Calculated properties

DFT-r2SCAN predicts that the yttrium zinc indium germanide Y<sub>3</sub>ZnIn<sub>3</sub>Ge<sub>2</sub> (P-62m, #189) has a states at the Fermi level per eV per atom of its element (Y 4d) of 0.67, a states at the Fermi level per eV per atom of its element (Zn 3d) of 0.013, a states at the Fermi level per eV per atom of its element (In 5s) of 0.033, a states at the Fermi level per eV per atom of its element (In 5p) of 0.16, a states at the Fermi level per eV per atom of its element (Ge 4s) of 0.013 and a states at the Fermi level per eV per atom of its element (Ge 4p) of 0.19.

DFT-r2SCAN gives NaCl-type yttrium monosulfide a states at the Fermi level per eV per atom of its element (Y 4d) of 0.74 and a states at the Fermi level per eV per atom of its element (S 3p) of 0.078.

DFT-r2SCAN predicts that Fe4Ni3Si (Immm) has a states at the Fermi level per eV per atom of its element (Fe 3d) of 0.57, a states at the Fermi level per eV per atom of its element (Ni 3d) of 0.45 and a states at the Fermi level per eV per atom of its element (Si 3p) of 0.26.

DFT-r2SCAN predicts that CePd₂In intermetallic (#194) has a states at the Fermi level per eV per atom of its element (Ce 5d) of 0.62, a states at the Fermi level per eV per atom of its element (Ce 4f) of 0.96, a states at the Fermi level per eV per atom of its element (Pd 4d) of 0.16, a states at the Fermi level per eV per atom of its element (In 5s) of 0.039 and a states at the Fermi level per eV per atom of its element (In 5p) of 0.69.